Simulation summary

Calculations on cubic IrCr3N [Pm-3m] with DFT (r2SCAN) yield an average Bader volume of Cr of 9.3 Å3, an average Bader volume of Ir of 21.6 Å3 and an average Bader volume of N of 8.7 Å3. With r²SCAN+rVV10, we obtain for triclinic C14H38N8NiO12 [P-1] an average Bader volume of N of 13.7 Å3, an average Bader volume of H of 4.1 Å3, an average Bader volume of Ni of 9.0 Å3, an average Bader volume of C of 7.7 Å3 and an average Bader volume of O of 16.5 Å3. Calculations on triclinic C17H12N2O4 [P-1] with r²SCAN+rVV10 yield an average Bader volume of C of 9.8 Å3, an average Bader volume of H of 6.6 Å3, an average Bader volume of O of 16.1 Å3 and an average Bader volume of N of 11.9 Å3. With DFT (r2SCAN), we obtain for tetragonal Cu2NiSc [I4/mmm] an average Bader volume of Sc of 9.8 Å3, an average Bader volume of Ni of 14.8 Å3 and an average Bader volume of Cu of 14.1 Å3.